We ran r²SCAN on Bi2TaSbO8 (Pmmm) and found that its cell volume is 170.8 Å³ and its number of formula units Z is 1.

When TlGa3AlSb5 (R3m) is calculated with PBEsol, the cell volume (hexagonal axes) is 908.4 Å³ and the number of atoms in the cell is 30.

When Na3Ag3P2 (R-3m) is calculated with r²SCAN, the cell volume (hexagonal axes) is 532.8 Å³, the number of atoms in the cell is 24 and the volume per atom is 22.20 Å³.

We ran r²SCAN on C15 CaPt2 (Fd-3m, no. 227) and found that its cell volume (Z = 8) is 447.4 Å³.